First-principles data

Within r²SCAN, Ca2MgIr2In3 in Cm is found to have a cell volume V (Z = 2) of 356.6 Å³ and a volume per atom of 22.29 Å³.

Cr2O(PO4) in C2/c, No. 15 was studied in r²SCAN+U, where its cell volume V equals 347.8 Å³ and its number of formula units Z equals 4.

NiPdPt2Sn2 in Pm, No. 6 was studied in PBEsol, where its cell volume V equals 98.18 Å³ and its number of formula units Z equals 1.

La3Ni4In4 in Immm, No. 71 was studied in r²SCAN, where its cell volume V (Z = 2) equals 468.2 Å³ and its volume per atom equals 21.28 Å³.

MgZrAg in P4/nmm, No. 129 was studied in AM05, where its cell volume V (6 atoms) equals 119.1 Å³ and its volume per atom equals 19.85 Å³.

Pb7Si in R3m, No. 160 was studied in r²SCAN+SOC, where its cell volume V (hexagonal axes) equals 937.4 Å³, its number of atoms in the cell equals 24 and its volume per atom equals 39.06 Å³.

Within HSE06, Sc2GaN3 in C2/c is found to have a cell volume V (Z = 4) of 257.1 Å³ and a volume per atom of 10.71 Å³.

LaYSn2Sb2O12 in P31m, No. 157 was studied in TPSS, where its cell volume V (Z = 1) equals 255.0 Å³.

Within r²SCAN, LaTi3SnBi3 in Fmmm, No. 69 is found to have a cell volume V of 1558 Å³ and a number of formula units Z of 8.

Within SG4, WC-type ruthenium monoboride is found to have a cell volume V (Z = 1) of 19.80 Å³.

tetragonal calcium titanium trioxide perovskite was studied in rigid-ion Morse (force field), where its cell volume V (20 atoms) equals 225.7 Å³.

Ba4Mg3ZnGe4 in Imm2, No. 44 was studied in PBEsol, where its cell volume V equals 693.9 Å³, its number of atoms in the cell equals 24 and its volume per atom equals 28.91 Å³.

Cd2SeTe in I-42d, No. 122 was studied in PBEsol, where its cell volume V equals 497.5 Å³ and its number of formula units Z equals 4.

AlWN3 in Pmc21 was studied in PBEsol, where its cell volume V equals 123.7 Å³ and its number of atoms in the cell equals 10.

TiV2Cr in Fm-3m, No. 225 was studied in PBEsol, where its cell volume V (16 atoms) equals 209.9 Å³.

Na2LiMoO3F3 in R3 was studied in LDA, where its cell volume V (hexagonal axes, 30 atoms) equals 343.6 Å³.

Within PBEsol, rock-salt barium monotelluride is found to have a cell volume V (Z = 4) of 335.6 Å³.

Cs4Mg2Pb2As3P in Fmm2, No. 42 was studied in PET-MAD-S 1.6 (machine-learned potential), where its cell volume V equals 1638 Å³ and its number of atoms in the cell equals 48.

Within r²SCAN, Mg2Hg5STe6 in R3m, No. 160 is found to have a cell volume V (hexagonal axes, Z = 3) of 1407 Å³ and a volume per atom of 33.49 Å³.

Within r²SCAN+rVV10, BaHgO2 in R-3m, No. 166 is found to have a cell volume V (hexagonal axes) of 280.5 Å³, a number of atoms in the cell of 12 and a volume per atom of 23.38 Å³.

Within PBEsol, TiPdAl in P6_3/mmc, No. 194 is found to have a cell volume V (Z = 2) of 89.55 Å³.

Within r²SCAN, TaW2Mo5 in I4/mmm, No. 139 is found to have a cell volume V (Z = 2) of 255.2 Å³ and a volume per atom of 15.95 Å³.

cubic perovskite caesium calcium chloride in Pm-3m, No. 221 was studied in MS-PBEl, where its cell volume V (5 atoms) equals 169.6 Å³ and its volume per atom equals 33.91 Å³.

Within PBE+D3(BJ), AlIn5N6 in P-6m2, No. 187 is found to have a cell volume V of 184.8 Å³ and a number of formula units Z of 1.